DFT results

Q: What does r²SCAN give for LaFe2Al (space group Pmma)?
A: The electrons per atom (filled shells, Al 3p) is 2.2 and the band centre from the Fermi level (filled shells, Al 3p) is -2.18 eV.

Task: estimate the r²SCAN+rVV10 result for GeSeS (space group P21/c) (T/K = 600).
Answer: frequency below which heat is carried in 100 nm grains (50%) 38 cm-1 and frequency below which heat is carried in 100 nm grains (90%) 125 cm-1

Q: What does RS-DDH give for aluminum at the tin position (site 1 of 2) in ordered Na0.5Li0.5SnBr3 (space group R3) (on 1 of 6 sublattice sites)?
A: The theoretical widest gap near the Fermi level is 2.665 eV, the theoretical gap between filled and empty levels is 2.665 eV, the net spin moment of the cell is 1 μB and the largest spin moment on one atom is 0.293 μB.

Q: What does HSE12 give for Li5PTe (space group P4/mmm)?
A: The volume is 16.8 Å³/atom.

Q: What does HSE06+SOC give for electrons in La3SiN4F (space group Pnma)?
A: The highest power factor over relaxation time (300 K) is 4.7 ×10¹⁰ W/(m K² s), the highest power factor over relaxation time (600 K) is 13 ×10¹⁰ W/(m K² s) and the highest power factor over relaxation time (900 K) is 21 ×10¹⁰ W/(m K² s).

Q: What does r²SCAN give for TaMo4C5 (space group P63/mmc)?
A: The density is 9.87 g/cm³, the energy above competing phases is 39 meV/atom, the cohesive energy is 7.08 eV/atom and the states at Fermi level is 0.26 per eV per atom.

Q: What does r²SCAN give for CrAl3 (space group I4/mmm) (spin-unpolarized)?
A: The formation energy is -0.03 eV/atom.
Experimentally, CrAl3 (phase not stated) has a formation enthalpy of -12 kcal/mol (298 K).

Q: What does ensemble Monte Carlo (on r²SCAN's valleys corrected by HSE06, with an input set by hand) give for K2ZnTe2 (space group Ibam) (bands: hse06, direction: fastest, kelvin: 300, field: 100, length: 50, screening: 0.0204) (remark: with an input chosen by hand)?
A: The electron mobility along the field by Monte Carlo is 69 cm²/(V s).

Task: estimate the r²SCAN shifted to the HSE06 gap result for lutetium oxyselenide (space group P63/mmc).
Answer: refractive index at 589 nm (across c) 2.35 and refractive index at 589 nm (along c) 2.39

Q: What does r²SCAN+rVV10 with HSE06 band edges give for interstitial cadmium in ordered Cd0.5Zn0.5Te (space group P-4m2) (remark: further charges may be stable)?
A: The emission width at 300 K (hole capture at charge +1) is 0.30 eV.

Task: estimate the r²SCAN+U result for Ca2MnRhO6 (space group C2/m).
Answer: magnetisation 0.43 T and spin polarisation at Fermi level -100 %

Q: What does r²SCAN give for MgRhPt2B (space group P4/mmm)?
A: The states at Fermi level with spin-orbit coupling is 0.06 per eV per atom and the cohesive energy with spin-orbit coupling is 5.23 eV/atom.

Q: What does r²SCAN give for Au12In5Ga2 (space group C2/m)?
A: The mean Bader basin volume (Au) is 21.6 Å³, the mean Bader basin volume (In) is 17.6 Å³ and the mean Bader basin volume (Ga) is 12.1 Å³.

Task: estimate the LDA result for Na2MoF5 (space group P4/mmm) (remark: not the ground state).
Answer: formation energy -2.52 eV/atom

Task: estimate the HSE06+SOC result for holes in rock-salt potassium bromide.
Answer: Seebeck coefficient at 600 K (doping 1e+18 per cm³) 744 μV/K, Seebeck coefficient at 600 K (doping 1e+19 per cm³) 546 μV/K, Seebeck coefficient at 600 K (doping 1e+20 per cm³) 349 μV/K and Seebeck coefficient at 600 K (doping 1e+21 per cm³) 168 μV/K

Q: What does optB86b-vdW give for neighborite (sodium magnesium fluoride)?
A: The theoretical band gap is 7.02 eV.

Q: What does r²SCAN+rVV10 give for BaAg2SnAs (space group I4mm)?
A: The absorption of a small sphere in water (400 to 700 nm) is 15 μm²/μm³ and the absorption of a small sphere in water (700 to 1350 nm) is 9.8 μm²/μm³.

Task: estimate the HSE result for KTlSeS (space group Ima2) (uniaxial strain ε = +2.25% along [010]).
Answer: theoretical band gap 2.12 eV

Task: estimate the r²SCAN result for Zr2MoGa2 (space group P4/mbm).
Answer: wavelength (dip in reflectance) 740 nm and reflectance (dip in reflectance) 41 %

Task: estimate the r²SCAN result for Ba3P3N7 (space group P2/c) (T/K = 600).
Answer: median free path (heat carriers) 44 nm, median speed (heat carriers) 2.9 km/s and median lifetime (heat carriers) 13 ps

Task: estimate the r²SCAN+rVV10 result for ordered BaAgSb0.5P0.5 (space group P-6m2) (T/K = 300) (remark: These force constants put the top of the spectrum at 240 cm⁻¹, where frozen waves give 228, so the fit is doubtful).
Answer: cubic forces at classical thermal displacements percent of harmonic 21, four phonon percent of heat carrying phonons scattering 13 and tunnelling percent of conductivity 3

Task: estimate the r²SCAN result for Ti2TaZn (space group P4/mmm).
Answer: nearest neighbours (Ti–Ta) 2.84 Å and nearest neighbours (Ti–Zn) 2.84 Å

Task: estimate the r²SCAN+rVV10 result for TaB2(10-11)/TaN(11-20) (P-62m).
Answer: shortest distance across 1.51 Å

Q: What does r²SCAN with HSE06 band edges give for titanium on the copper site in Rb2Cu2TiS4 (space group P42/mcm)?
A: The transition level above valence band (+2/+1) is 0.18 eV, the transition level below conduction band (+2/+1) is 2.46 eV, the transition level above valence band (+1/0) is 1.61 eV, the transition level below conduction band (+1/0) is 1.03 eV, the transition level above valence band (0/-1) is 2.62 eV and the transition level below conduction band (0/-1) is 0.01 eV.

Q: What does r²SCAN give for MnRh5Ir2 (space group I4/mmm)?
A: The nearest neighbours (Rh–Ir) is 2.67 Å and the nearest neighbours (Mn–Rh) is 2.69 Å.

Task: estimate the AMSET without the carriers' screening of phonons (r²SCAN's bands fitted to HSE06's, with spin-orbit coupling) result for PSe2 (space group P21).
Answer: share of polar phonons in the pure crystal's scattering of holes at 600 K 91 %, ratio of the best axis's peak power factor with holes at 600 K by AMSET to the worst axis's at that doping 4.4, peak power factor with holes at 600 K by AMSET along the best axis 11.8 μW/(cm K²), conductivity with 10¹⁹ holes per cm³ at 600 K by AMSET 9 S/cm and mobility with 10¹⁹ holes per cm³ at 600 K by AMSET 5 cm²/(V s)

Q: What does r²SCAN+U+rVV10 give for KTi2Cl6 (space group C2/m)?
A: The shear modulus is 10.3 GPa, the Young's modulus is 26.8 GPa, the Poisson ratio is 0.31, the density is 2.38 g/cm³, the hydrostatic bulk modulus is 21.2 GPa and the universal anisotropy index is 1.4.

Task: estimate the r²SCAN+rVV10 result for Tl2Cr3Te6 (space group C2/m).
Answer: density 6.81 g/cm³, energy above competing phases 9 meV/atom, cohesive energy 3.20 eV/atom and states at Fermi level 0.28 per eV per atom

Q: What does r²SCAN+rVV10 give for ZrInBi (space group P4/nmm)?
A: The field gradient Vzz (Zr) is 2.15 ×10²¹ V/m², the field gradient's asymmetry (Zr) is 0.00, the quadrupole coupling size (Zr) is 9.16 MHz, the highest NQR line (Zr) is 2.75 MHz, the field gradient Vzz (In) is -7.08 ×10²¹ V/m² and the field gradient's asymmetry (In) is 0.00.

Q: What does r²SCAN give for CaMgPt2 (space group Pmmm)?
A: The resistivity times mean free path along worst axis is 19.3 ×10⁻¹⁶ Ω m².

Task: estimate the GGA-PBEsol result for MnAgZnIn (space group P4mm) (remark: doubtful: it relaxed to a cell whose proportions differ from the given one's by over 8%).
Answer: lowest optical phonon at the zone centre (negative if imaginary) 77.66 cm⁻¹

Task: estimate the r²SCAN and r²SCAN+rVV10 result for ZnGa2Te3Se (space group P1) (remark: signs depend on the cell's orientation).
Answer: Pockels coefficient (r43) 0.69 pm/V, Pockels coefficient (r31) 0.59 pm/V, Pockels coefficient (r11) 0.56 pm/V, Pockels coefficient (r22) 0.51 pm/V, Pockels coefficient (r53) 0.49 pm/V and Pockels coefficient (r32) 0.42 pm/V